{"compound": "Ca2ScPt3Si4", "space_group": "P-4m2", "method": "r2SCAN", "remark": "metallic, and in good metals electrons carry most of the heat", "Pugh's ratio B/G": 2.95, "compressional wave velocity [km/s]": 4.79, "shear-wave speed c_s [km/s]": 2.31, "mean sound velocity v_m [km/s]": 2.60, "θ_D [K]": 294, "minimum lattice contribution to the thermal conductivity [W m-1 K-1]": 0.75}